First-principles data

[r²SCAN+D3] beta-Ga₂O₃: elastic stiffness coefficient c33 = 359 GPa, elastic stiffness coefficient c44 = 57.0 GPa, elastic stiffness coefficient c66 = 99.5 GPa
[HSE] In₄BaGe₂Si (space group P4/mmm): density of electronic states g(E) within roughly 0.2 eV on either side of the Fermi level = 0.347 states/eV per atom
[r²SCAN+rVV10] CsTlGeTe3 (space group P-1): distance to the convex hull = 16 meV per atom, cohesive energy Ec = 2.97 eV atom⁻¹, D_calc = 5.66 g/cm³, energy of formation including the spin-orbit interaction = -0.499 eV atom⁻¹
[r²SCAN shifted to the HSE06 gap] PtY₃Na₃O₈ (space group R-3m): refractive index at 589 nm (E ⊥ c) = 1.99, nc(589 nm) = 1.83
[r²SCAN] LN-type TiZnO₃, Ti 2p core-level photoemission, reference: titanium, in space group 194: EB measured from E_VBM = 455.31 eV, ΔBE = 1.51 eV, initial-state contribution to the core-level shift = -0.21 eV, core-hole screening contribution to the binding energy shift = 1.72 eV
[r²SCAN+rVV10] RbGaAl2Cl8 (space group R-3): Bader volume averaged over Rb sites = 28.9 Å³, Bader volume averaged over Ga sites = 24.5 Å³, Bader volume averaged over Al sites = 4.5 Å³, Bader volume averaged over Cl sites = 33.9 Å³
[G0W0+BSE] TlAsF₆ (space group R-3), +1.5% biaxial strain in the (11-20) plane: lowest direct exciton binding energy = 2.588 eV, EX (lowest bright state) = 7.121 eV, 589 nm refractive index with excitonic contributions included = 1.577
[r²SCAN] SnRu₂La₂ (space group C2/c), recoil-free γ-ray resonance absorption by ruthenium-99: Ru Mössbauer isomer shift with respect to ruthenium metal = 0.01 mm/s, Ru quadrupole coupling constant = -0.08 mm/s, Vzz(Ru) = -0.98 ×10²¹ V/m², electric field gradient asymmetry η at the ruthenium nucleus = 0.88